We ran r2SCAN with HSE06 band edges on Zr(La) in V3LaO9 (P21/m, no. 11) (at the chemical potential limit most favorable to the defect) and found that its formation energy (EF = Eg/2) is 1.33 eV.

We ran r2SCAN with HSE06 band edges on P(Si) in ordered Ge0.5Si0.5O2 (P3121, no. 152) (at the chemical potential limit most favorable to the defect) and found that its formation energy (EF = Eg/2) is -0.41 eV.